DFT results

triclinic Ra3Sr3S2O4 [P-1]; r2SCAN+D3(BJ) (remark: doubtful: the cell and its end members may not have kept one structure); RaSrS2–RaSrO2 mixing energy (R-3m endmembers as reference) 108.0 meV per atom